Simulation summary

trigonal CdInGeAsSeCl₂ (P3m1) by r²SCAN => total magnetic moment per atom 0.00 Bohr magnetons per atom
orthorhombic La₂Bi₂Ti₃O₁₂ (Fmm2) by r²SCAN => C44 72.9 GPa, C55 77.2 GPa, C66 47.6 GPa
monoclinic MgSc₂I₆ (C2/m) by HSE06 => computed Eg 0.44 eV
GdRhO3 (Pnma) by r²SCAN shifted to the HSE06 gap => real part of the refractive index for E ∥ a at 589 nm 2.97, refractive index along the b axis at 589 nm 2.78, refractive index along the c axis at 589 nm 2.86
amorphous TeO2, electrons trapped by the film itself, mean over sites by HSE06 (remark: this method failed its lab check; a learned potential made the glass) => Anderson effective correlation energy U for the -1 charge state -1.01 eV
trigonal CsAg₃SeS (P3m1) by r²SCAN+rVV10 shifted to the HSE06 gap => long-wavelength refractive index 2.26, ε∞ 5.09, real refractive index (589 nm) 2.42, long-wavelength birefringence 0.079, 589 nm birefringence 0.134, Abbe number 9.5
tetragonal Ba₄Hf₃O₉F₂ (P4/nmm) by r²SCAN+rVV10 => electron effective mass for density of states calculations 2.84 m_0, m*_DOS,h 2.19 m_0, smallest vertical gap to the next band up among states near the conduction band edge 0.02 eV, electron effective mass in the lightest direction 1.35 m_0, energy of the lowest opposite-spin conduction state above the conduction band minimum 0.00 eV, CB to CB+1 separation ΔE at the CBM k-point 0.12 eV
monoclinic NiAu₂InO₆ (C2/c) by r²SCAN+U => C11 369 GPa, C12 135 GPa, C13 114 GPa, C22 349 GPa, C23 51.0 GPa, C33 153 GPa
GaN(0001)–TaS₂ interface by r²SCAN => interface energy per unit area 0.85 J/m²
Ba13Sn8Si6As22 (I-42m), K on Ba's site, site 2a at 0 0 0, in the growth that favours it most by r²SCAN+rVV10 with HSE06 band edges => formation energy at the VBM for charge state 0 0.65 eV, formation energy at the VBM for charge state -1 0.68 eV
C14H16O4 (P-1) by r²SCAN+rVV10 => distance to the convex hull 187 meV/atom, E_coh 4.87 eV/atom, density 1.41 g/cc
monoclinic Mg₄Zn₂Ga₅ (P2/m) by r²SCAN => C44 25.9 GPa, C55 24.5 GPa, C66 27.0 GPa, C15 -3.7 GPa, C25 -0.7 GPa, C35 -2.1 GPa
tetragonal SrLa₂Cr₂O₇ (I4/mmm) by r²SCAN+U => modulus of rigidity (G) 94.5 GPa, Young's modulus 239 GPa, Poisson ratio (ν) 0.26, density 6.32 g/cc, hydrostatic bulk modulus 168 GPa, A^U 0.08
TeSO5 (P-1) by r²SCAN+rVV10 => energy of exfoliation 36.5 meV Å⁻², per-atom exfoliation energy 65 meV/atom, exfoliation energy of the unrelaxed monolayer 58.4 meV Å⁻², ionization potential (IP) of the isolated layer 8.18 eV
Mo4GaGeC2 (P-6m2) by r²SCAN => Mo 4d PDOS at EF (states/eV/Mo atom) 0.81, Ga 4s PDOS at EF (states/eV/Ga atom) 0.068, Ga 4p PDOS at EF (states/eV/Ga atom) 0.18, Ge 4s PDOS at EF (states/eV/Ge atom) 0.042, Ge 4p PDOS at EF (states/eV/Ge atom) 0.19, C 2p PDOS at EF (states/eV/C atom) 0.11
monoclinic Y₄NSe₂S (P2/m) by r²SCAN => electron occupation of the 4d subshell per yttrium atom 1.8, centre of gravity of the occupied Y 4d states with respect to the Fermi energy -3.40 eV, electron occupation of the 2p subshell per nitrogen atom 4.1, centre of gravity of the occupied N 2p states with respect to the Fermi energy -4.00 eV, electron occupation of the 4p subshell per selenium atom 4.7, centre of gravity of the occupied Se 4p states with respect to the Fermi energy -4.61 eV
tetragonal TiPtHg (P4/nmm) by r²SCAN => lowest ω_opt(Γ) (< 0 if imaginary) 42.34 cm-1
monoclinic Ba₃Au₄As₄ (C2/m) by r²SCAN+rVV10 => unscreened plasma energy of the conduction electrons 1.80 eV, minimum unscreened plasma energy over polarizations 1.44 eV, energy of the lowest-lying plasmon 11.83 eV, solar-weighted absorptance of an optically thick sample 56 %, visible light transmittance of a 10 nm film 31 %, spectral width of the hyperbolic regime 0.00 eV
tetragonal YMg₂Cu₄ (I4/mmm) by r²SCAN => ρλ along the worst axis 11.3 ×10⁻¹⁶ Ω m²
tetragonal Hf₂ZrCo (P4/mmm) by r²SCAN => ωp 4.28 eV, rms band velocity at the Fermi level 4.04 ×10⁵ m/s, ρλ 11.4 ×10⁻¹⁶ Ω m², minimum plasma frequency 3.84 eV, ħω_p (max) 4.49 eV, best-axis ρλ 10.6 ×10⁻¹⁶ Ω m²
tetragonal CaPb(101) (P4/mmm), 11.2 Å thick layer by HSE06 => computed Eg 0.00 eV
monoclinic MgLaCu (C2/m), at p = 2 GPa by PBEsol => mean atomic volume 22.7 A^3/atom
orthorhombic Ca₃Te₂Se (Immm), mobile holes (h⁺) by r²SCAN with spin–orbit coupling => peak thermoelectric power factor per relaxation time at 300 K for a thermopower magnitude of 100 μV/K or more 3.1 ×10¹⁰ W/(m K² s)
tetragonal In₂Te₂Se (I4₁md) by r²SCAN and r²SCAN+rVV10 (remark: signs depend on the cell's orientation) => electro-optical coefficient r33 -2.60 pm/V, electro-optical coefficient r13 1.79 pm/V, electro-optical coefficient r51 0.33 pm/V
tetragonal NiCu₅Ga₂ (P4/mmm) by r²SCAN => nickel electric field gradient (Vzz) -4.60 ×10²¹ V/m², electric field gradient asymmetry η at the nickel nucleus 0.00, unsigned quadrupole coupling constant (QCC) of Ni 18.0 MHz, highest-frequency Ni NQR line 9.01 MHz
InGaZnO4 (P2/m), vacancy of Zn next to a vacancy of Zn, an ordered alloy by HSE06 (remark: v_Zn–v_Zn(-4) may not be converged; v_Zn–v_Zn can rearrange into a lower defect) => (−3/−4) charge transition level above the VBM 2.24 eV, (−3/−4) charge transition level below the CBM 0.74 eV
rock-salt NdS(100)/orthorhombic CrB(010) stack by r²SCAN+rVV10 => ideal work of separation 2.06 J/m², minimum atom–atom distance between film and substrate 2.77 Å, work function difference (NdS minus CrB) -2.58 eV
monoclinic Ba₂PH (P2₁/c) by r²SCAN+rVV10 => electron DOS effective mass 0.82 m_0, effective density of states in the conduction band at 300 K 1.9e+19 per cm³, spacing of the two lowest CBs 0.22 eV, valence-band hole effective mass 0.83 m_0, hole density-of-states effective mass 1.1 m_0, effective valence band density of states (300 K) 3e+19 per cm³
rhombohedral Cs₂AgPu₃O₁₂ (R3̄m) by r²SCAN+U => modulus of the Pu atomic spin moment with SO coupling 1.03 Bohr magnetons, net spin magnetisation including spin-orbit coupling 0.97 μB per formula unit
monoclinic Co₃O₂F₄ (C2/m) by r²SCAN+U => mean Bader basin volume V_Bader of Co 8.3 Å3, mean Bader basin volume V_Bader of O 12.6 Å3, mean Bader basin volume V_Bader of F 11.9 Å3
KCuPO4 (Cmce) by r²SCAN => rms atomic displacement of potassium per Cartesian direction at 0 K 0.063 Å, rms atomic displacement of copper per Cartesian direction at 0 K 0.043 Å, rms atomic displacement of phosphorus per Cartesian direction at 0 K 0.043 Å, rms atomic displacement of oxygen per Cartesian direction at 0 K 0.062 Å
monoclinic KLiZnTe₂ (Cm) by r²SCAN (remark: doubtful) => static dielectric constant 9.6